{"formula": "Sr2Pt3Zn", "sg": "No. 194", "xc": "DFT-r2SCAN", "intensity reflection coefficient at 450 nm [%]": 48, "intensity reflection coefficient at 550 nm [%]": 47, "intensity reflection coefficient at 633 nm [%]": 47, "intensity reflection coefficient at 650 nm [%]": 46}
{"formula": "CaRuIrP2", "sg": "I-4m2", "xc": "DFT-r2SCAN", "intensity reflection coefficient at 450 nm [%]": 42, "intensity reflection coefficient at 550 nm [%]": 48, "intensity reflection coefficient at 633 nm [%]": 52, "intensity reflection coefficient at 650 nm [%]": 53}